DFT results

Formula; Space group; System; Method; Result
HfTi2Zn3; P-3m1; -; DFT (r2SCAN); "E_above_hull 37 meV per atom; E_coh 3.58 eV/atom; density of states at the Fermi level 0.24 per eV per atom; γ_bare 3.36 mJ/(mol K²); ρ 8.10 g/cc; energy of formation including the spin-orbit interaction -0.220 eV/atom"
AgTi4S8; C2/m; -; DFT (r2SCAN); "E_above_hull 0.0 meV per atom; E_coh 4.87 eV/atom; density of states at the Fermi level 0.43 per eV per atom; γ_bare 13.1 mJ/(mol K²); ρ 3.56 g/cc"
Y3Cu3Zn; C2/m; -; DFT (r2SCAN); "E_above_hull 33 meV per atom; E_coh 3.90 eV/atom; density of states at the Fermi level 0.85 per eV per atom; γ_bare 14.00 mJ/(mol K²); ρ 6.05 g/cc"
gamma-CuTi-type TiAg; -; uniaxially strained by +2.4% along [110]; PBEsol+DMFT; electronic specific-heat coefficient γ 1.754 mJ/(mol K²)
ScZr2Te4; C2/m; -; r²SCAN+rVV10; "E_above_hull 6 meV per atom; E_coh 4.94 eV/atom; density of states at the Fermi level 0.46 per eV per atom; γ_bare 7.63 mJ/(mol K²); ρ 6.37 g/cc; energy of formation including the spin-orbit interaction -1.193 eV/atom"
CaCo2B2; I4/mmm; -; DFT (r2SCAN); "E_above_hull 0.0 meV per atom; E_coh 5.13 eV/atom; density of states at the Fermi level 0.16 per eV per atom; γ_bare 1.85 mJ/(mol K²); ρ 4.82 g/cc"
Mg3AgZn8; R3m; -; DFT (r2SCAN); "E_above_hull 2 meV per atom; E_coh 1.78 eV/atom; density of states at the Fermi level 0.22 per eV per atom; γ_bare 6.4 mJ/(mol K²); ρ 6.20 g/cc"
Ni3Zn2; Fdd2; -; DFT (r2SCAN); "E_above_hull 108 meV per atom; E_coh 3.48 eV/atom; density of states at the Fermi level 0.62 per eV per atom; γ_bare 7.25 mJ/(mol K²); ρ 8.88 g/cc"
PtZnCo7; Imm2; -; PBEsol+DMFT; electronic specific-heat coefficient γ 148.32 mJ/(mol K²)
Au3Ge2; Cmcm; -; DFT (r2SCAN); "E_above_hull 126 meV per atom; E_coh 3.48 eV/atom; density of states at the Fermi level 0.36 per eV per atom; γ_bare 4.25 mJ/(mol K²); ρ 12.89 g/cc; energy of formation including the spin-orbit interaction 0.118 eV/atom"
Ca3MgAg3; C2/m; -; DFT (r2SCAN); "E_above_hull 28 meV per atom; E_coh 2.63 eV/atom; density of states at the Fermi level 0.52 per eV per atom; γ_bare 8.61 mJ/(mol K²); ρ 4.21 g/cc"
Ba2Pd4PtBi3; P-4m2; -; r²SCAN+rVV10; "E_above_hull 78 meV per atom; E_coh 4.19 eV/atom; density of states at the Fermi level 0.57 per eV per atom; γ_bare 13.4 mJ/(mol K²); ρ 10.3 g/cc; energy of formation including the spin-orbit interaction -0.549 eV/atom"
GaGeTe3; Cmc21; -; r²SCAN+rVV10; "E_above_hull 72 meV per atom; E_coh 3.07 eV/atom; density of states at the Fermi level 0.46 per eV per atom; γ_bare 5.45 mJ/(mol K²); ρ 5.88 g/cc; energy of formation including the spin-orbit interaction -0.152 eV/atom"
Hg2Ge2AsP3; C2; -; r²SCAN, harmonic, at constant volume; molar heat capacity at constant volume at 298 K (harmonic, r²SCAN) 181.6 J/(mol K)
Ti3Pd4Zn4; Immm; -; DFT (r2SCAN); "E_above_hull 38 meV per atom; E_coh 3.81 eV/atom; density of states at the Fermi level 0.23 per eV per atom; γ_bare 6.1 mJ/(mol K²); ρ 8.49 g/cc"
Ir2PtNiAl2; P4mm; -; PBEsol+DMFT; electronic specific-heat coefficient γ 12.438 mJ/(mol K²)
Co5CuAl4; P4/mmm; at 2.5 GPa; PBEsol+DMFT; electronic specific-heat coefficient γ 20.07 mJ/(mol K²)
Cu2Au2Ge; C2/m; -; DFT (r2SCAN); "E_above_hull 134 meV per atom; E_coh 3.61 eV/atom; density of states at the Fermi level 0.26 per eV per atom; γ_bare 3.05 mJ/(mol K²); ρ 13.03 g/cc; energy of formation including the spin-orbit interaction 0.083 eV/atom"
AuSn4 with 1/4 of the Au sublattice occupied by Pt and 2/16 of the Sn sublattice by Sb; -; -; DFT (r2SCAN); "relative formation volume -1.99 %; formation enthalpy ΔHf -0.111 eV/atom; E(compound) − E(competing phases) 0.055 eV/atom"
Sc5Pd6Al; Immm; -; DFT (r2SCAN); "E_above_hull 24 meV per atom; E_coh 4.93 eV/atom; density of states at the Fermi level 0.55 per eV per atom; γ_bare 15.6 mJ/(mol K²); ρ 7.15 g/cc"
MgRuCo2C; P4/mmm; -1.5% equibiaxial strain in (001); PBEsol+DMFT; electronic specific-heat coefficient γ 22.150 mJ/(mol K²)
SrNi2Ge2; Fmmm; -; PBEsol+DMFT; electronic specific-heat coefficient γ 8.515 mJ/(mol K²)
MgZr(PO4)2·4H2O; P-1; -; DFT (r2SCAN); "lattice vibrational entropy at 50 K 19 J/(mol K); lattice vibrational entropy at 100 K 77 J/(mol K); lattice vibrational entropy at 200 K 209 J/(mol K); lattice vibrational entropy at 298 K 326 J/(mol K); lattice vibrational entropy at 600 K 600 J/(mol K); lattice vibrational entropy at 1000 K 845 J/(mol K)"
Na4Np3TcN8; R-3m; -; DFT (r2SCAN); "E_coh 4.76 eV/atom; density of states at the Fermi level 0.21 per eV per atom; γ_bare 8.0 mJ/(mol K²); ρ 7.66 g/cc; energy of formation including the spin-orbit interaction -0.925 eV/atom"